{"formula": "Pt3Ni3V", "sg": "P63/m", "xc": "r2SCAN + SOC", "spin magnetisation [T]": 0.27}
{"formula": "CoFeS4", "sg": "P2/m", "xc": "r2SCAN + SOC", "spin magnetisation [T]": 0.14}
{"formula": "Cr2ZrSe4", "sg": "C2/m", "xc": "r2SCAN + SOC", "spin magnetisation [T]": 0.59}
{"formula": "BaEuO2H2Cl2", "sg": "P3m1", "xc": "r2SCAN + SOC", "spin magnetisation [T]": 0.51}
{"formula": "NiBaAs", "sg": "P63/mmc", "xc": "r2SCAN + SOC", "spin magnetisation [T]": 0.05}
{"formula": "AuPdFe2", "sg": "P4/mmm", "xc": "r2SCAN + SOC", "spin magnetisation [T]": 1.36}
{"formula": "IrFeHf2", "sg": "P4/mmm", "xc": "r2SCAN + SOC", "spin magnetisation [T]": 0.16}
{"formula": "Cu3Pt12Fe", "sg": "P4/mmm", "xc": "r2SCAN + SOC", "spin magnetisation [T]": 0.25}
{"formula": "RhCoTiHf", "sg": "F-43m", "xc": "r2SCAN + SOC", "spin magnetisation [T]": 0.33}
{"formula": "AlMn6Ta5", "sg": "Immm", "xc": "r2SCAN + SOC", "spin magnetisation [T]": 0.12}
{"formula": "Zn2CuNi4", "sg": "Immm", "xc": "r2SCAN + SOC", "spin magnetisation [T]": 0.23}
{"formula": "HfTaFe4", "sg": "F-43m", "xc": "r2SCAN + SOC", "spin magnetisation [T]": 1.03}
{"formula": "BaMnGe2Cl8", "sg": "P-1", "xc": "r2SCAN + SOC", "spin magnetisation [T]": 0.18}
{"formula": "InAu4Ti3", "sg": "P4/mmm", "xc": "r2SCAN + SOC", "spin magnetisation [T]": 0.30}
{"formula": "AlNi14Mn", "sg": "P4/mmm", "xc": "r2SCAN + SOC", "spin magnetisation [T]": 0.84}
{"formula": "MnHg3S2F6", "sg": "P-3m1", "xc": "r2SCAN + SOC", "spin magnetisation [T]": 0.16}
{"formula": "MnAl", "sg": "Pnma", "xc": "r2SCAN + SOC", "spin magnetisation [T]": 1.30, "lab value": "MnAl (phase not stated): saturation magnetisation 0.73 T"}
{"formula": "WCrNi14", "sg": "P4/mmm", "xc": "r2SCAN + SOC", "spin magnetisation [T]": 0.18}